DFT results

According to r2SCAN + SOC, Y2ScN3 (P-3m1) has a valence spin splitting of 0.00 meV, a valence spin splitting coefficient α of 0.00 eV Å, a conduction spin splitting of 0.00 meV and a conduction spin splitting coefficient α of 0.00 eV Å. According to r2SCAN + SOC, CsAu(NH3) (C2/c) (remark: The undoped crystal's own electrons and holes change the coefficient by 10 μV/K or more up to 10¹⁸ per cm³ at 900 K, and the second set's often at heavier doping and lower temperature too. Those values hang on the gap, and on giving electrons and holes the same relaxation time. r2SCAN usually makes a gap too narrow. HSE06 gives these bands a gap of 1.08 eV) has a undoped conductivity over relaxation time (best conducting, 600 K) of 0.00051 ×10¹⁸ per Ω m s, a undoped conductivity over relaxation time (best conducting, 900 K) of 0.025 ×10¹⁸ per Ω m s, a undoped conductivity over relaxation time (second, 600 K) of 0.00042 ×10¹⁸ per Ω m s, a undoped conductivity over relaxation time (second, 900 K) of 0.021 ×10¹⁸ per Ω m s, a undoped conductivity over relaxation time (third, 600 K) of 0.00013 ×10¹⁸ per Ω m s and a undoped conductivity over relaxation time (third, 900 K) of 0.0056 ×10¹⁸ per Ω m s. According to DFT-r2SCAN, A15 V3Sb (remark: doubtful; without LO-TO splitting) has a highest zone-center phonon frequency of 278 cm⁻¹. According to r2SCAN with HSE06 band edges, the ErZn12/4H-SiC(0001) metal-semiconductor junction (remark: this method failed its lab check; 4f levels left out) has an electron barrier of 1.43 eV and a hole barrier of 1.71 eV.